DFT results

NiAs-type MgSe in P63/mmc, at 300 K; r2SCAN meta-GGA; lattice thermal conductivity within one 100 nm grain (a) 3.5 W/(m K); lattice thermal conductivity within one 100 nm grain (b) 3.5 W/(m K); lattice thermal conductivity within one 100 nm grain (c) 4.8 W/(m K)
Ba6Mg11F34 in P-1, at 300 K; r2SCAN meta-GGA; lattice thermal conductivity within one 100 nm grain (a) 1.6 W/(m K); lattice thermal conductivity within one 100 nm grain (b) 1.5 W/(m K); lattice thermal conductivity within one 100 nm grain (c) 1.5 W/(m K)
Pt₂VS₆ in #2, at 300 K; r2SCAN+rVV10; lattice thermal conductivity within one 100 nm grain (a) 0.59 W/(m K); lattice thermal conductivity within one 100 nm grain (b) 2.7 W/(m K); lattice thermal conductivity within one 100 nm grain (c) 1.7 W/(m K)
Ca₂Al₂Se₅ in #164, at 600 K; r2SCAN+rVV10; lattice thermal conductivity within one 100 nm grain (a) 4.0 W/(m K); lattice thermal conductivity within one 100 nm grain (b) 4.0 W/(m K); lattice thermal conductivity within one 100 nm grain (c) 0.43 W/(m K)
Rb2Pt(IO3)6 in R-3, at 300 K; r2SCAN meta-GGA; lattice thermal conductivity within one 100 nm grain (a) 1.1 W/(m K); lattice thermal conductivity within one 100 nm grain (b) 1.1 W/(m K); lattice thermal conductivity within one 100 nm grain (c) 1.1 W/(m K)
BaPtTeO₆ in #149, at 600 K; r2SCAN meta-GGA; lattice thermal conductivity within one 100 nm grain (a) 4.1 W/(m K); lattice thermal conductivity within one 100 nm grain (b) 4.1 W/(m K); lattice thermal conductivity within one 100 nm grain (c) 1.6 W/(m K)
La₅O₂NS₄ in #12, at 300 K; r2SCAN meta-GGA; lattice thermal conductivity within one 100 nm grain (a) 1.9 W/(m K); lattice thermal conductivity within one 100 nm grain (b) 3.2 W/(m K); lattice thermal conductivity within one 100 nm grain (c) 1.2 W/(m K)
Ba₂Bi₂O₂S₃ in #12, at 300 K; r2SCAN+rVV10; lattice thermal conductivity within one 100 nm grain (a) 1.0 W/(m K); lattice thermal conductivity within one 100 nm grain (b) 2.5 W/(m K); lattice thermal conductivity within one 100 nm grain (c) 0.85 W/(m K)
Li₂SrSiO₄ (lithium strontium orthosilicate) in #152, at 300 K; r2SCAN meta-GGA; lattice thermal conductivity within one 100 nm grain (a) 2.9 W/(m K); lattice thermal conductivity within one 100 nm grain (b) 2.9 W/(m K); lattice thermal conductivity within one 100 nm grain (c) 2.8 W/(m K)
PtSe in #131, at 300 K; r2SCAN meta-GGA; lattice thermal conductivity within one 100 nm grain (a) 15 W/(m K); lattice thermal conductivity within one 100 nm grain (b) 15 W/(m K); lattice thermal conductivity within one 100 nm grain (c) 14 W/(m K)
CoMnWO6 in P-31c, at 300 K; r2SCAN+U; lattice thermal conductivity within one 100 nm grain (a) 4.9 W/(m K); lattice thermal conductivity within one 100 nm grain (b) 4.9 W/(m K); lattice thermal conductivity within one 100 nm grain (c) 3.3 W/(m K)
MgHgSe₂ in #1, at 300 K; r2SCAN+rVV10; lattice thermal conductivity within one 100 nm grain (a) 0.98 W/(m K); lattice thermal conductivity within one 100 nm grain (b) 0.40 W/(m K); lattice thermal conductivity within one 100 nm grain (c) 0.44 W/(m K)
Cu₂Mg(PO₄)₂ in #1, at 300 K; r2SCAN meta-GGA; lattice thermal conductivity within one 100 nm grain (a) 4.6 W/(m K); lattice thermal conductivity within one 100 nm grain (b) 3.2 W/(m K); lattice thermal conductivity within one 100 nm grain (c) 4.1 W/(m K)
KCr(SO₄)₂ (potassium chromium(III) sulfate) in #147, at 300 K; r2SCAN+U; lattice thermal conductivity within one 100 nm grain (c) 0.60 W/(m K)
AgMn₂GeTe₄ in #121, at 300 K; r2SCAN+rVV10; lattice thermal conductivity within one 100 nm grain (a) 1.1 W/(m K); lattice thermal conductivity within one 100 nm grain (b) 1.1 W/(m K); lattice thermal conductivity within one 100 nm grain (c) 0.94 W/(m K)
Zn₂VN₃ in #36, at 600 K; r2SCAN meta-GGA; lattice thermal conductivity within one 100 nm grain (a) 5.7 W/(m K); lattice thermal conductivity within one 100 nm grain (b) 5.8 W/(m K); lattice thermal conductivity within one 100 nm grain (c) 6.7 W/(m K)
Sr₃Fe₂O₅ in #71, at 600 K; r2SCAN+U; lattice thermal conductivity within one 100 nm grain (a) 2.0 W/(m K); lattice thermal conductivity within one 100 nm grain (b) 2.9 W/(m K); lattice thermal conductivity within one 100 nm grain (c) 2.2 W/(m K)
rosiaite-type lead metaantimonate, at 600 K; r2SCAN meta-GGA; lattice thermal conductivity within one 100 nm grain (a) 3.3 W/(m K); lattice thermal conductivity within one 100 nm grain (b) 3.3 W/(m K); lattice thermal conductivity within one 100 nm grain (c) 1.2 W/(m K)
PbB₄O₇ (lead tetraborate) in #31, at 300 K; r2SCAN meta-GGA; lattice thermal conductivity within one 100 nm grain (a) 4.9 W/(m K); lattice thermal conductivity within one 100 nm grain (b) 7.9 W/(m K); lattice thermal conductivity within one 100 nm grain (c) 7.2 W/(m K)
CaTiSiO5 in C2/c, at 300 K; r2SCAN meta-GGA; lattice thermal conductivity within one 100 nm grain (a) 3.0 W/(m K); lattice thermal conductivity within one 100 nm grain (b) 2.5 W/(m K); lattice thermal conductivity within one 100 nm grain (c) 3.2 W/(m K)
Mg₇Si₈O₂₂(O₂) in #12, at 600 K; r2SCAN meta-GGA; lattice thermal conductivity within one 100 nm grain (a) 1.7 W/(m K); lattice thermal conductivity within one 100 nm grain (b) 2.2 W/(m K); lattice thermal conductivity within one 100 nm grain (c) 4.1 W/(m K)
SrCaSn2O6 in Pmc21, at 600 K; r2SCAN meta-GGA; lattice thermal conductivity within one 100 nm grain (a) 2.3 W/(m K); lattice thermal conductivity within one 100 nm grain (b) 2.3 W/(m K); lattice thermal conductivity within one 100 nm grain (c) 2.4 W/(m K)
CdZnSi₂P₄ in #82, at 300 K; r2SCAN meta-GGA; lattice thermal conductivity within one 100 nm grain (a) 4.7 W/(m K); lattice thermal conductivity within one 100 nm grain (b) 4.7 W/(m K); lattice thermal conductivity within one 100 nm grain (c) 4.1 W/(m K)
HfNF in #14, at 300 K; r2SCAN meta-GGA; lattice thermal conductivity within one 100 nm grain (a) 2.5 W/(m K); lattice thermal conductivity within one 100 nm grain (b) 5.7 W/(m K); lattice thermal conductivity within one 100 nm grain (c) 6.9 W/(m K)